Computed values

orthorhombic Y₂TiO₅, Oᵢ, under the most favorable growth conditions for the defect by r²SCAN with HSE06 band edges (remark: further charges may be stable) -> energy of defect formation with the Fermi level at the gap centre 1.34 eV
CdZnS₂ (cadmium zinc sulfide) [No. 26], vanadium replacing Zn, under the most favorable growth conditions for the defect by r²SCAN with HSE06 band edges -> energy of defect formation with the Fermi level at the gap centre 0.58 eV
Sr₅Ti₂N₆ (strontium titanium nitride) [No. 15], Va_N, 8f position, fractional coordinates 0.06, 0.48, 0.38, synthesis conditions most favouring the defect by r²SCAN with HSE06 band edges -> energy of defect formation with the Fermi level at the gap centre 1.04 eV
Ga₄TiO₈ (gallium titanium oxide) [No. 12], F_O, most favourable growth environment for this defect, position 4i, (x, y, z) = (0.17, 0, 0.22) by r²SCAN with HSE06 band edges (remark: further charges may be stable) -> energy of defect formation with the Fermi level at the gap centre -1.42 eV
Mg₅Se₄S [No. 71], Tb_Mg, most favourable growth environment for this defect, position 4i, (x, y, z) = (0, 0, 0.41) by r²SCAN with HSE06 band edges -> energy of defect formation with the Fermi level at the gap centre -0.58 eV
Ca₃Zn₃Te₂O₁₂ garnet, Tm_Ca, under the most favorable growth conditions for the defect by r²SCAN with HSE06 band edges -> energy of defect formation with the Fermi level at the gap centre -0.55 eV
InAlN₂ (indium aluminum nitride) [No. 122], N_Al, chemical potentials set by the host's decomposition products by r²SCAN with HSE06 band edges -> energy of defect formation with the Fermi level at the gap centre 6.52 eV
Cd3BeTe4 [I-42m], Dy on Cd's site, site 2a at 0 0 0, in the growth that favours it most by r²SCAN+rVV10 with HSE06 band edges (remark: further charges may be stable) -> energy of defect formation with the Fermi level at the gap centre 1.26 eV
MgCdGe₂As₄ [No. 82], Al_Mg, under the most favorable growth conditions for the defect by r²SCAN+rVV10 with HSE06 band edges (remark: further charges may be stable) -> energy of defect formation with the Fermi level at the gap centre 0.36 eV
SbO(AsO₄) [No. 19], Cl_O, under growth conditions most conducive to the defect, on the 4a site at (0.05, 0.5, 0.97) by r²SCAN with HSE06 band edges -> energy of defect formation with the Fermi level at the gap centre 1.27 eV
Sr₂YTaO₆ (strontium yttrium tantalum oxide) [No. 14], Va_O, site 4e, (x, y, z) = (0.18, 0.02, 0.27), μ limit with the lowest defect E_form by r²SCAN with HSE06 band edges (remark: further charges may be stable) -> energy of defect formation with the Fermi level at the gap centre -0.75 eV
CaGa₂O₄ (calcium gallium oxide) [No. 33], Hᵢ, under the most favorable growth conditions for the defect by r²SCAN with HSE06 band edges -> energy of defect formation with the Fermi level at the gap centre 0.11 eV
Sr₂VN₃ (strontium vanadium nitride) [No. 15], C_N, site 4e, (x, y, z) = (0, 0.55, 0.25), μ limit with the lowest defect E_form by r²SCAN with HSE06 band edges (remark: further charges may be stable) -> energy of defect formation with the Fermi level at the gap centre 1.21 eV
Al₄Sb₃As [No. 215], Va_As, under the most favorable growth conditions for the defect by r²SCAN+rVV10 with HSE06 band edges (remark: further charges may be stable) -> energy of defect formation with the Fermi level at the gap centre 3.22 eV
monoclinic Ga₂Se₃, Mg_Ga, under growth conditions most conducive to the defect, on the 4a site at (0, 0.09, 0) by r²SCAN with HSE06 band edges (remark: further charges may be stable) -> energy of defect formation with the Fermi level at the gap centre 0.33 eV
Ge₂P₂S₆ [No. 7], O_S, under growth conditions most conducive to the defect, on the 2a site at (0.2, 0.07, 0.34) by r²SCAN+rVV10 with HSE06 band edges -> energy of defect formation with the Fermi level at the gap centre 0.51 eV
SrCuSF [No. 129], Va_Cu, under the most favorable growth conditions for the defect by r²SCAN with HSE06 band edges -> energy of defect formation with the Fermi level at the gap centre -0.66 eV
TiSnO₄ (titanium tin oxide) [No. 65], Va_Sn, under the most favorable growth conditions for the defect by r²SCAN with HSE06 band edges (remark: By its imaginary polar vibration the perfect crystal would distort at 0 K, and these numbers are for the undistorted form) -> energy of defect formation with the Fermi level at the gap centre 4.20 eV
Cu₂ZnGeSe₂S₂ [No. 31], Va_Se, under the most favorable growth conditions for the defect by r²SCAN with HSE06 band edges (remark: further charges may be stable) -> energy of defect formation with the Fermi level at the gap centre 1.61 eV
CuAu-ordered GaAlN₂, Nᵢ, under the most favorable growth conditions for the defect by r²SCAN with HSE06 band edges (remark: further charges may be stable) -> energy of defect formation with the Fermi level at the gap centre 5.77 eV
Li₂ScIO₆ [No. 146], Hᵢ, chemical potentials set by the host's decomposition products by r²SCAN with HSE06 band edges -> energy of defect formation with the Fermi level at the gap centre 0.81 eV
cubic BaSnO3 [Pm-3m], O vacancy, in the growth that favours it most by r²SCAN with HSE06 band edges (remark: further charges may be stable) -> energy of defect formation with the Fermi level at the gap centre -1.15 eV
Li₂CaGeO₄ [No. 121], Li_Ca, under the most favorable growth conditions for the defect by r²SCAN with HSE06 band edges (remark: further charges may be stable) -> energy of defect formation with the Fermi level at the gap centre 0.34 eV
BaSi7N10 [Pc], N vacancy, site 2a at 0.22 0.16 0.34, in the growth that favours it most by r²SCAN with HSE06 band edges (remark: further charges may be stable) -> energy of defect formation with the Fermi level at the gap centre 2.13 eV
CsCdP3O9 [Pnma], F on O's site, site 4c at 0.36 0.25 0.57, in the growth that favours it most by r²SCAN with HSE06 band edges -> energy of defect formation with the Fermi level at the gap centre 0.68 eV
LaBiCu₂O₂Se₂ [No. 99], Va_Se, under growth conditions most conducive to the defect, on the 1a site at (0, 0, 0.48) by r²SCAN with HSE06 band edges (remark: further charges may be stable) -> energy of defect formation with the Fermi level at the gap centre 1.66 eV
CoSbS₃ [No. 62], Coᵢ, under the most favorable growth conditions for the defect by r²SCAN with HSE06 band edges (remark: further charges may be stable) -> energy of defect formation with the Fermi level at the gap centre 1.33 eV
Ba₂BiSbO₆ [No. 12], Sm_Bi, under the most favorable growth conditions for the defect by r²SCAN with HSE06 band edges -> energy of defect formation with the Fermi level at the gap centre 0.08 eV
Ag₂SnTe₂Se [No. 36], N_Se, under the most favorable growth conditions for the defect by r²SCAN+rVV10 with HSE06 band edges -> energy of defect formation with the Fermi level at the gap centre 2.79 eV
AsS2 [P21], interstitial H, in the growth that favours it most by r²SCAN+rVV10 with HSE06 band edges (remark: further charges may be stable) -> energy of defect formation with the Fermi level at the gap centre 1.19 eV
SrCaMgSbAs [No. 36], La_Sr, under the most favorable growth conditions for the defect by r²SCAN+rVV10 with HSE06 band edges -> energy of defect formation with the Fermi level at the gap centre 0.22 eV
defect chalcopyrite ZnGa2S4 [I-4], Li on Zn's site, in the growth that favours it most by r²SCAN with HSE06 band edges (remark: further charges may be stable) -> energy of defect formation with the Fermi level at the gap centre 0.11 eV